DFT results

Q: What does DFT-LDA give for the tetragonal Ru₅TiSi₄ (101) surface [P4/mmm, tetragonal] (11.5 Å film)?
A: The work function is 4.34 eV.

Task: estimate the DFT (PBEsol) result for the (100) surface of Pd5Au [C2/m] (4.5 Å film).
Answer: work function 5.46 eV